| formula | space group | functional | unit cell volume (12 atoms) [Å³] |
|---|---|---|---|
| Lu2Nb2S3O5 | P1 | DFT (r2SCAN) | 187.8 |